1. monoclinic Ba2Al in C2/m: PET-MAD-S 1.6 (machine-learned potential) cell volume 581.4 Å³, number of formula units Z 4
2. monoclinic MgHPO4 in P2_1: r2SCAN conventional cell volume (Z = 2) 137.5 Å³
3. cubic FeCo2Zn in Fm-3m: TM unit cell volume (16 atoms) 178.3 Å³
4. monoclinic BiSb3Se3Te3 in Cm: PBE+D3(BJ) unit cell volume 587.4 Å³, number of formula units Z 2, volume per atom 29.37 Å³
5. rhombohedral Nd2Fe4Co13 in R3m: r2SCAN unit cell volume (hexagonal axes, Z = 3) 754.7 Å³, volume per atom 13.24 Å³
6. orthorhombic Cu2Be2GeO5 in Ibam: r2SCAN unit cell volume 864.8 Å³, number of formula units Z 8
7. tetragonal Ti5W4Al in P4/mmm: SevenNet-l3i5 (machine-learned potential) unit cell volume (Z = 1) 160.3 Å³
8. Sr2In3Al in P3m1: r2SCAN unit-cell volume 172.0 Å³, number of atoms in the cell 6
9. PtS2 in R-3m: HSE06+D3 unit cell volume (hexagonal axes, Z = 3) 168.0 Å³, volume per atom 18.67 Å³
10. 2H-tungsten diselenide in P6_3/mmc: LDA conventional cell volume (6 atoms) 117.1 Å³
11. monoclinic ZnSc2SeS3 in Cm: LDA volume of the conventional unit cell 332.1 Å³, number of formula units Z 2, volume per atom 23.72 Å³
12. body-centered tetragonal carbon: PET-MAD-S 1.6+D3(BJ) (machine-learned potential) volume of the conventional unit cell 47.30 Å³, number of atoms in the cell 8, volume per atom 5.912 Å³